Computed values

Formula; Symmetry; Theory; Result
tetragonal ZnZrRh; P4/nmm, #129; HSE06; volume of the conventional unit cell (Z = 2) 98.46 Å³
tetragonal SiSe2; I-42d, #122; r2SCAN+rVV10; volume of the conventional unit cell (Z = 4) 306.8 Å³
orthorhombic Cu2Cr3NbS8; P2221, #17; r²SCAN; "volume of the conventional unit cell 491.1 Å³; number of atoms in the cell 28; volume per atom 17.54 Å³"
orthorhombic Ti2O3; Immm, #71; HSE06; "volume of the conventional unit cell 111.0 Å³; number of formula units Z 2"
orthorhombic AlB7P8; Pmm2, #25; r2SCAN+D3(BJ); volume of the conventional unit cell (16 atoms) 274.0 Å³
monoclinic AgBr; C2/m, #12; HSE06; "volume of the conventional unit cell 590.4 Å³; number of formula units Z 10"
rhombohedral Hf3N; R-3c, #167; r²SCAN; volume of the conventional unit cell (hexagonal axes, Z = 6) 413.3 Å³
rhombohedral MgMn4O8; R-3m, #166; PBEsol; "volume of the conventional unit cell (hexagonal axes) 402.6 Å³; number of formula units Z 3"
trigonal Cs2RbGe3I9; P-3m1, #164; LDA; "volume of the conventional unit cell 581.3 Å³; number of formula units Z 1"
GeNb3S6; P63/mcm; r2SCAN+rVV10; "volume of the conventional unit cell (Z = 2) 389.6 Å³; volume per atom 19.48 Å³"
rhombohedral Na2Sr2O3; R-3m, #166; r2SCAN+rVV10; "volume of the conventional unit cell (hexagonal axes, Z = 3) 324.7 Å³; volume per atom 15.46 Å³"
trigonal In3Ga3S3Te2Se; P31m, #157; HSE06+D3(BJ); "volume of the conventional unit cell 313.3 Å³; number of atoms in the cell 12"
orthorhombic HfO2; Pnma, #62; r²SCAN; "volume of the conventional unit cell 168.6 Å³; number of atoms in the cell 12"
Ga5AlAs6; P31m; GFN1-xTB (tight binding); "volume of the conventional unit cell 283.4 Å³; number of formula units Z 1; volume per atom 23.62 Å³"
trigonal BeHgZnTe3; P3m1, #156; PBE; volume of the conventional unit cell (6 atoms) 176.0 Å³
tetragonal SbGaO2S; P4mm, #99; MACE-MPA-0 (machine-learned potential); "volume of the conventional unit cell 79.27 Å³; number of formula units Z 1"
β-MgCl2; P-3m1; LDA; "volume of the conventional unit cell 62.79 Å³; number of formula units Z 1"
L12 Co3Al; -; MEAM (force field); "volume of the conventional unit cell 47.74 Å³; number of formula units Z 1; volume per atom 11.94 Å³"
Ba2GaNbO6; Fm-3m; LDA; "volume of the conventional unit cell 507.3 Å³; number of formula units Z 4"
AlB2-type MgB2; -; PBE+U; "volume of the conventional unit cell (3 atoms) 28.80 Å³; volume per atom 9.599 Å³"
hexagonal TiSe; P63/mmc, #194; PET-MAD-S 1.6 (machine-learned potential); "volume of the conventional unit cell 69.01 Å³; number of atoms in the cell 4"
cubic La3Ni3Sb4; I-43d, #220; r²SCAN; volume of the conventional unit cell (Z = 4) 932.8 Å³
tetragonal Mg4AuIn2; I4/mmm, #139; r2SCAN+rVV10; "volume of the conventional unit cell 294.8 Å³; number of formula units Z 2"
Sr2Sn2AsP; Pm; MACE-MPA-0 (machine-learned potential); volume of the conventional unit cell (6 atoms) 172.6 Å³
cubic double perovskite Sr2ZnWO6; -; r2SCAN+rVV10; "volume of the conventional unit cell 499.2 Å³; number of formula units Z 4"
orthorhombic Sc6IrCo5; Cmmm, #65; r²SCAN; "volume of the conventional unit cell 376.9 Å³; number of atoms in the cell 24; volume per atom 15.70 Å³"
tetragonal Sc2Pt4InAl; P4/mmm, #123; PBE; "volume of the conventional unit cell 137.2 Å³; number of formula units Z 1; volume per atom 17.15 Å³"
cubic TaSTe; F-43m, #216; PBEsol; volume of the conventional unit cell (Z = 16) 1138 Å³
monoclinic CrP2O7; P21, #4; r2SCAN+U; volume of the conventional unit cell (Z = 2) 247.2 Å³
red lead (Pb3O4); -; PET-OMat-S (machine-learned potential); "volume of the conventional unit cell 551.6 Å³; number of formula units Z 4; volume per atom 19.70 Å³"
tetragonal LaPt2Au; P4/mmm, #123; LDA; "volume of the conventional unit cell (4 atoms) 74.10 Å³; volume per atom 18.53 Å³"
monoclinic Ba2ZnO2BrCl; Cm, #8; HISS+SOC; volume of the conventional unit cell (Z = 2) 336.8 Å³